formula; space group; case; functional; remark; result
Ba₂P₂Se₆; P2₁/c, No. 14; V_{P}, in the growth regime where the defect forms most readily; r2SCAN+rVV10 with HSE06 band edges; -; formation energy with Fermi level in mid gap 1.48 eV
Sn₄GeSi₃; Amm2, No. 38; Ge_{Si}[0] (next to 2 Si and 2 Sn), 32 atoms per supercell, pure elements as reference; r2SCAN+D3(BJ)-ATM; -; defect formation energy -0.1 eV
TaNb₃V₄Al₄; Pmm2, No. 25; (001)-plane biaxial strain: -0.5%; r2SCAN; -; "density of states within about 0.4 eV of the Fermi level 0.798 states/eV per atom; energy relative to the unstrained cell 0.767 meV/atom; mean in-plane stress, positive in tension -1.570 GPa"
CoS; F-43m; -; PBEsol; without LO-TO splitting; top optical phonon 415 cm⁻¹
InGaPSb; Pmm2, No. 25; +3% [100] uniaxial strain; vdW-DF2; without LO-TO splitting; top optical phonon 266 cm⁻¹
AgNi(SO4)2; P-1; (001) surface, ending in half a plane of Ag over O; r2SCAN; -; surface energy 0.5 J/m²
La₅GeBi₄; I4/m, No. 87; -; r2SCAN+rVV10; -; "mean Bader basin volume (La) 25.2 Å³; mean Bader basin volume (Ge) 40.5 Å³; mean Bader basin volume (Bi) 46.2 Å³"
Ba(AsF₆)F; P1̄, No. 2; mobile holes (h⁺); r2SCAN + SOC; -; "highest power factor over relaxation time (300 K) 12 ×10¹⁰ W/(m K² s); highest power factor over relaxation time (600 K) 14 ×10¹⁰ W/(m K² s); highest power factor over relaxation time (900 K) 15 ×10¹⁰ W/(m K² s)"
AgAuZn4; C2/m; -; r2SCAN; -; "nearest neighbours (Zn–Zn) 2.66 Å; nearest neighbours (Ag–Zn) 2.72 Å; nearest neighbours (Au–Zn) 2.72 Å"
In₄Al₃NP₆; R3m, No. 160; -; HSE06; -; "computed smallest direct gap 0.414 eV; hole mass (harmonic mean over directions) 0.293 m_e"
Heusler Ni₂HfGa; -; -; LDA; -; net moment 0.0 μB per atom
ZnGa4; P4/mmm; -; r2SCAN; -; "unscreened plasma energy of free electrons 8.35 eV; least unscreened plasma energy over polarisations 7.67 eV; lowest plasmon 13.40 eV; plasmonic quality −ε1/ε2 at 633 nm 1.3; sunlight absorbed by an opaque piece 17 %; daylight through a 10 nm film 11 %"
LaNi₂Al; Pmma, No. 51; -; r2SCAN; -; "mean Bader charge (La) 1.30 e; mean Bader charge (Ni) -0.92 e; mean Bader charge (Al) 0.53 e"
MgV₃O₇; Pnma, No. 62; -; r2SCAN+U; the magnetic order is undecided; "largest atomic moment 0.72 μB; magnetisation 0.00 T; lead of parallel spins over the best other order 0.0 meV per magnetic atom"
NiGa2Cl8; C2/c; -; r2SCAN+U+rVV10; -; "field gradient Vzz (Ni) -1.11 ×10²¹ V/m²; field gradient's asymmetry (Ni) 0.02; quadrupole coupling size (Ni) 4.36 MHz; highest NQR line (Ni) 2.18 MHz; field gradient Vzz (Ga) -4.98 ×10²¹ V/m²; field gradient's asymmetry (Ga) 0.67"
kolbeckite (ScPO₄·2H₂O); -; -; HSE06; -; computed band gap 7.1 eV
Sr₂TiWN₄; P4mm, No. 99; -; r2SCAN; -; "least plasma energy over polarisations 1.58 eV; ratio of the second-greatest to the greatest of the three principal plasma energies 1; share of sunlight that a flat surface absorbs 57 %; transmittance of daylight through a film 10 nm thick 78 %; plasmonic quality −ε1/ε2 at 633 nm 0.00; reflectance at 633 nm 35 %"
hexagonal SrAl₂O₄; P6₃, No. 173; Oᵢ; DD-RSH-CAM; further charges may be stable; "transition level above valence band (0/-1) 4.15 eV; transition level below conduction band (0/-1) 4.04 eV; transition level above valence band (-1/-2) 4.81 eV; transition level below conduction band (-1/-2) 3.37 eV"
WMn₃; Cmcm, No. 63; -; r2SCAN; -; "density 10.25 g/cm³; energy above competing phases 181 meV/atom; cohesive energy 4.23 eV/atom; states at Fermi level 0.74 per eV per atom"
Ca₂LaYTe₄; P2/m, No. 10; -; r2SCAN+rVV10; -; states at the Fermi level 0.46 per eV per atom
Ac₄RhPtBr₂; P2/m, No. 10; -; r2SCAN+rVV10; -; "mean Bader basin volume (Ac) 29.4 Å³; mean Bader basin volume (Rh) 34.4 Å³; mean Bader basin volume (Pt) 37.2 Å³; mean Bader basin volume (Br) 39.6 Å³"
In₄Se₃S; -; Cl_{S} (site 2 of 2) in a sheet, 1 out of 4; r2SCAN; -; work function 4.1 eV
Sr₅La₃Mn₄W₄O₂₄; P1, No. 1; -; r2SCAN+U; -; computed band gap with spin-orbit coupling 1.19 eV
BaCo(SO₄)₂; P1̄, No. 2; -; r2SCAN+U; -; "rms displacement at 298 K (S, a) 0.098 Å; rms displacement at 298 K (S, b) 0.095 Å; rms displacement at 298 K (S, c) 0.090 Å; rms displacement at 298 K (O, a) 0.134 Å; rms displacement at 298 K (O, b) 0.133 Å; rms displacement at 298 K (O, c) 0.117 Å"
K2NiF4-type Ba₂RuO₄; I4/mmm, No. 139; -; r2SCAN; -; site moments (Ru) 1.14 μB
Y₄GeSb₂Se; P2/m, No. 10; Sb-121 Mossbauer data; r2SCAN+rVV10; -; mean isomer shift against InSb 1.45 mm/s
La₂PdPt₃As₄; P4̄m2, No. 115; -; r2SCAN; -; mean interband ε2 from 800 to 2500 nm 30
CsScS2; P63/mmc; -3% uniaxial strain along [1-100]; HISS; without LO-TO splitting; top optical phonon 394 cm⁻¹
Lu₃In₅; Cmmm, No. 65; -; MACE-MPA-0 (machine-learned potential); without LO-TO splitting; top optical phonon 121 cm⁻¹
TlFe(CO3)2; R-3; -; r2SCAN+U; -; "mean Bader basin volume (Tl) 30.1 Å³; mean Bader basin volume (Fe) 7.6 Å³; mean Bader basin volume (C) 3.2 Å³; mean Bader basin volume (O) 14.2 Å³"
Ge₂SbS₃; P2₁/m, No. 11; temp. 600 K; r2SCAN+rVV10; "metallic, and in good metals electrons carry most of the heat; the lattice part leaves out scattering by electrons, so may be too high"; lattice thermal conductivity (b) 2.4 W/(m K)
Mn6GeSi; P4/mmm; -; r2SCAN + SOC; -; "magnetic anisotropy constant 1.49 MJ/m³; magnetic hardness parameter 5.21; bound on the energy product 14 kJ/m³; spin magnetisation 0.26 T"